Computed values

Formula; Space group; System; Method; Remark; Result
TiZrTe4; No. 12; uniaxial [100] strain of +1.2%; r²SCAN+D3(BJ); without LO-TO splitting; highest optical phonon frequency at Γ 245 cm⁻¹
Pd4Eu3As4; No. 47; (001)-oriented surface, outermost layer Pd, subsurface As; r2SCAN meta-GGA; -; electron work function 4.28 eV
CuLuO2; No. 166; (11-20)-oriented surface, outermost layer CuLuO2, subsurface CuLuO2, from the bulk band edges; r2SCAN meta-GGA; -; VBM depth below vacuum 4.29 eV
TiAgZn; P-6m2; -; DFT (PBEsol); -; "electronic DOS in a window of about ±0.2 eV centered on the Fermi energy 0.637 states/eV per atom; average Fermi velocity 3.397 10⁵ m/s; Voigt–Reuss–Hill shear modulus 39.94 GPa; polycrystalline Young's modulus (Hill) 108.1 GPa; C11 229.5 GPa; C12 88.72 GPa"
Al8LaCa3; No. 160; -; r2SCAN meta-GGA; -; "principal component of the electric field gradient at the lanthanum site -0.94 ×10²¹ V/m²; La quadrupolar asymmetry parameter ηQ 0.00; magnitude of the La quadrupole coupling constant 4.70 MHz; highest NQR transition frequency for La 1.01 MHz"
monoclinic HfTe3(001) on monoclinic Pt6Si5(001); -; -; r²SCAN+rVV10; -; "ideal work of separation (W_sep) 1.05 J m⁻²; shortest nearest-neighbour distance across the interface 2.68 angstrom; contact potential -0.25 eV"
VTi2O4; No. 12; -; r²SCAN+U; -; "magnetization 0.00 T; E(lowest non-FM order) − E(FM) -129 meV per magnetic atom"
AlTaZr; No. 74; -; r2SCAN meta-GGA; -; ρλ along the worst axis 13.6 ×10⁻¹⁶ Ω m²